Simulation summary

Task: estimate the PET-OMAD-S (machine-learned potential) result for baddeleyite (ZrO$_2$).
Answer: unit cell volume (12 atoms) 139.3 Å³